Calculated properties

| Formula | Space group | Method | Calculated electronic band gap [eV] |
|---|---|---|---|
| RbPuO5As | C2/c | HSE06 | 2.72 |
| CrPdO4 | C2/c | HSE06 | 2.45 |